| Compound | Symmetry | Method | Remark | Net moment per formula unit [μB] |
|---|---|---|---|---|
| Gd$_{2}$CI | P6$_{3}$/mmc | r2SCAN | - | 14.78 |
| Al$_{5}$Mn$_{2}$Mo | I4/mmm | v2-sregTM | another spin order may be lower | 4.26 |
| Cu2FeNiO4 | P2/c | PBE+U | another spin order may be lower | 6.0 |
| Fe$_{2}$CdO$_{4}$ | I4$_{1}$/amd | PBEsol+U | - | 0.00 |
| MgCu2-type Al$_{2}$Dy | - | r2SCAN | 4f moments left out | 0.00 |
| AuBiS$_{2}$ | C2/c | r2SCAN+rVV10 | - | 0.00 |
| vacancy-ordered double perovskite TcCs$_{2}$Cl$_{6}$ | Fm$\bar{3}$m | r2SCAN+rVV10 | - | 0.00 |
| GaInTe$_{2}$ | P6$_{3}$mc | HSEsol | - | 0.00 |
| V$_{3}$K$_{5}$F$_{20}$ | P$\bar{1}$ | r2SCAN | - | 0.00 |
| KTaF6 | R-3 | PBE0 | - | 0.00 |
| NaK$_{2}$PO$_{4}$ | I$\bar{4}$ | r2SCAN+rVV10 | - | 0.00 |
| roquesite (InCuS$_{2}$) | - | r2SCAN+rVV10 | - | 0.00 |
| ZnCoY$_{2}$ | P4/mmm | r2SCAN | other calculations of this phase find no net moment | 0.68 |
| Heusler NbCo2Al | Fm-3m | PBEsol+SOC | - | 1.99 |
| BiSb$_{4}$Te$_{2}$ | C2/m | r2SCAN+D4 | - | 0.00 |
| MgLiB$_{3}$ | R$\bar{3}$m | r2SCAN | - | 0.00 |
| Co2OSeI2 | P4mm | r2SCAN | another spin order may be lower | 2.89 |
| SnIn$_{2}$Na$_{3}$ | P2$_{1}$/m | r2SCAN | - | 0.00 |
| CuAgF$_{6}$ | P312 | HISS | - | 0.00 |
| FeI$_{2}$ | C2/m | rVV10 | - | 0.00 |
| FeMn$_{2}$CGa | P4/mmm | LDA | - | 3.21 |
| Pd$_{2}$Ni$_{3}$Th | Cmmm | r2SCAN | - | 1.04 |
| CrRbSe$_{2}$ | P$\bar{3}$m1 | optB86b-vdW+U+SOC | another spin order may be lower | 3.00 |
| ReMnSr$_{2}$O$_{6}$ | I4/mmm | r2SCAN | - | 2.96 |